At the PBE+U level, Gd3Pt2Al2 (space group Pbcm) shows a unit-cell volume of 635.9 Å³, a number of formula units Z of 4 and a volume per atom of 22.71 Å³.
At the r²SCAN level, MoB2O6 (space group P2) shows a unit cell volume (Z = 2) of 226.4 Å³.
At the r²SCAN level, trigonal copper magnesium telluride (Cu2MgTe2) (space group #164) shows a cell volume V of 109.1 Å³ and a number of atoms in the cell of 5.
At the HISS level, SrTbZn2Ga2 (space group P-3m1) shows a volume of the conventional unit cell (Z = 1) of 136.2 Å³.
At the MACE-MPA-0+D3(BJ) (machine-learned potential) level, rhombohedral titanium iron arsenide (Ti2Fe3As2) (space group #160) shows a unit cell volume (hexagonal axes) of 266.9 Å³ and a number of formula units Z of 3.
According to r²SCAN, monoclinic strontium lanthanum technetium nitride (SrLaTcN4) (space group #11) has a volume of the unit cell of 241.1 Å³ and a number of atoms in the cell of 14.
At the PET-MAD-S 1.6+D3(BJ) (machine-learned potential) level, monoclinic InTe (indium monotelluride) (space group #12) shows a unit-cell volume of 283.5 Å³, a number of atoms in the cell of 8 and a volume per atom of 35.44 Å³.
At the r²SCAN level, NaAsTe2 (space group R3m) shows a conventional cell volume (hexagonal axes) of 348.4 Å³ and a number of atoms in the cell of 12.
At the CHGNet 0.3.0 (machine-learned potential) level, WAs2 (space group C2/m) shows a unit-cell volume of 209.6 Å³ and a number of atoms in the cell of 12.
At the r2SCAN+D3(BJ) level, monoclinic C5H5Br3GaN (space group #14) shows a volume of the conventional unit cell (Z = 4) of 975.6 Å³.
According to r2SCAN+rVV10, hexagonal sodium europium gallium antimonide (Na3Eu3GaSb4) (space group #186) has a unit cell volume of 676.5 Å³ and a number of atoms in the cell of 22.
According to PBE+D3, zinc-blende magnesium selenide has a cell volume V (8 atoms) of 207.9 Å³.
At the HSE level, triclinic mercury molybdenum oxide (Hg2Mo2O7) (space group #2) shows a unit cell volume (Z = 2) of 350.5 Å³.
At the r2SCAN+SOC level, Ba4TeSI2 (space group P2/m) shows a volume of the unit cell (Z = 1) of 324.5 Å³ and a volume per atom of 40.57 Å³.
At the r²SCAN level, orthorhombic MgCd2Se2Te (space group #44) shows a cell volume of 361.7 Å³ and a number of atoms in the cell of 12.
At the PET-OMAD-S (machine-learned potential) level, orthorhombic Ti2N2O (space group #36) shows a unit cell volume of 324.7 Å³, a number of formula units Z of 4 and a volume per atom of 16.24 Å³.